DFT results

rhombohedral GeHfNi2O6 (space group R3, rhombohedral), 300 K / r²SCAN+U / cubic-to-harmonic force ratio in percent at classical thermal displacements 14 / percent of heat-carrying phonon scattering due to four-phonon processes 3 / off-diagonal contribution to lattice thermal conductivity in percent 2
TiTa(PO4)3 (space group R3c), at 300 K / DFT (r2SCAN) / cubic-to-harmonic force ratio in percent at classical thermal displacements 13
hexagonal Br6OSr4 (space group P6_3mc, hexagonal), 600 K / r²SCAN+rVV10 / cubic-to-harmonic force ratio in percent at classical thermal displacements 29 / percent of heat-carrying phonon scattering due to four-phonon processes 18 / off-diagonal contribution to lattice thermal conductivity in percent 47
xilingolite (Bi2Pb3S6), 300 K / r²SCAN+rVV10 / cubic-to-harmonic force ratio in percent at classical thermal displacements 22 / percent of heat-carrying phonon scattering due to four-phonon processes 15 / off-diagonal contribution to lattice thermal conductivity in percent 42
orthorhombic CaMg14NiO16 (space group Pmmm, orthorhombic), 600 K / r²SCAN+U / cubic-to-harmonic force ratio in percent at classical thermal displacements 18 / percent of heat-carrying phonon scattering due to four-phonon processes 8
monoclinic CrSe3Sn (space group P2_1/m, monoclinic), 600 K / r²SCAN+rVV10 / cubic-to-harmonic force ratio in percent at classical thermal displacements 27 / percent of heat-carrying phonon scattering due to four-phonon processes 14 / off-diagonal contribution to lattice thermal conductivity in percent 6
monoclinic Ga2InN3 (space group Cc, monoclinic), 600 K / DFT (r2SCAN) / cubic-to-harmonic force ratio in percent at classical thermal displacements 21 / percent of heat-carrying phonon scattering due to four-phonon processes 10 / off-diagonal contribution to lattice thermal conductivity in percent 1
hexagonal As2BaCa (space group P-6m2, hexagonal), 300 K / r²SCAN+rVV10 / cubic-to-harmonic force ratio in percent at classical thermal displacements 21 / percent of heat-carrying phonon scattering due to four-phonon processes 7 / off-diagonal contribution to lattice thermal conductivity in percent 1
trigonal Li2O4SiSr (space group P3_121, trigonal), 300 K / DFT (r2SCAN) / cubic-to-harmonic force ratio in percent at classical thermal displacements 16 / percent of heat-carrying phonon scattering due to four-phonon processes 4 / off-diagonal contribution to lattice thermal conductivity in percent 11
monoclinic CrS4Te (space group P2/m, monoclinic), 600 K / r²SCAN+rVV10 / cubic-to-harmonic force ratio in percent at classical thermal displacements 21 / percent of heat-carrying phonon scattering due to four-phonon processes 8 / off-diagonal contribution to lattice thermal conductivity in percent 3
cubic AuInZr (space group F-43m, cubic), 600 K / DFT (r2SCAN) / cubic-to-harmonic force ratio in percent at classical thermal displacements 21 / percent of heat-carrying phonon scattering due to four-phonon processes 10 / off-diagonal contribution to lattice thermal conductivity in percent 1
cubic B6Co21Ge2 (space group Fm-3m, cubic), 600 K / DFT (r2SCAN) / cubic-to-harmonic force ratio in percent at classical thermal displacements 24 / percent of heat-carrying phonon scattering due to four-phonon processes 11 / off-diagonal contribution to lattice thermal conductivity in percent 17
rhombohedral CaCs4F12Ni3 (space group R-3m, rhombohedral), 300 K / r²SCAN+U / cubic-to-harmonic force ratio in percent at classical thermal displacements 26 / percent of heat-carrying phonon scattering due to four-phonon processes 10 / off-diagonal contribution to lattice thermal conductivity in percent 18
monoclinic GeO5SrTi (space group P2_1/c, monoclinic), 600 K / DFT (r2SCAN) / cubic-to-harmonic force ratio in percent at classical thermal displacements 22 / percent of heat-carrying phonon scattering due to four-phonon processes 14 / off-diagonal contribution to lattice thermal conductivity in percent 38
hexagonal La2O3, 300 K / DFT (r2SCAN) / cubic-to-harmonic force ratio in percent at classical thermal displacements 15 / percent of heat-carrying phonon scattering due to four-phonon processes 13 / off-diagonal contribution to lattice thermal conductivity in percent 7
tetragonal CoMnSe2 (space group P-4m2, tetragonal), 300 K / r²SCAN+rVV10 / cubic-to-harmonic force ratio in percent at classical thermal displacements 22 / percent of heat-carrying phonon scattering due to four-phonon processes 18 / off-diagonal contribution to lattice thermal conductivity in percent 1
monoclinic Al2Ba3P4 (space group C2/c, monoclinic), 300 K / r²SCAN+rVV10 / cubic-to-harmonic force ratio in percent at classical thermal displacements 19 / percent of heat-carrying phonon scattering due to four-phonon processes 10 / off-diagonal contribution to lattice thermal conductivity in percent 7
monoclinic Ag3Ca2O6Ru (space group C2/m, monoclinic), 600 K / DFT (r2SCAN) / cubic-to-harmonic force ratio in percent at classical thermal displacements 26 / percent of heat-carrying phonon scattering due to four-phonon processes 31 / off-diagonal contribution to lattice thermal conductivity in percent 13
triclinic FInO3Se (space group P-1, triclinic), 300 K / DFT (r2SCAN) / cubic-to-harmonic force ratio in percent at classical thermal displacements 16 / percent of heat-carrying phonon scattering due to four-phonon processes 19 / off-diagonal contribution to lattice thermal conductivity in percent 11
Ti2S (space group Pnnm), at 600 K / DFT (r2SCAN) / cubic-to-harmonic force ratio in percent at classical thermal displacements 20 / percent of heat-carrying phonon scattering due to four-phonon processes 9 / off-diagonal contribution to lattice thermal conductivity in percent 11
cubic Cr4GaSe8 (space group F-43m, cubic), 300 K / DFT (r2SCAN) / cubic-to-harmonic force ratio in percent at classical thermal displacements 18 / percent of heat-carrying phonon scattering due to four-phonon processes 6 / off-diagonal contribution to lattice thermal conductivity in percent 2
orthorhombic Cu3O6V (space group Cmc2_1, orthorhombic), 300 K / DFT (r2SCAN) / cubic-to-harmonic force ratio in percent at classical thermal displacements 17
monoclinic Eu2I5K (space group P2_1/c, monoclinic), 300 K / r²SCAN+rVV10 / cubic-to-harmonic force ratio in percent at classical thermal displacements 24 / percent of heat-carrying phonon scattering due to four-phonon processes 13 / off-diagonal contribution to lattice thermal conductivity in percent 44
rhombohedral F6FeV (space group R-3, rhombohedral), 600 K / r²SCAN+U / cubic-to-harmonic force ratio in percent at classical thermal displacements 27 / percent of heat-carrying phonon scattering due to four-phonon processes 18 / off-diagonal contribution to lattice thermal conductivity in percent 18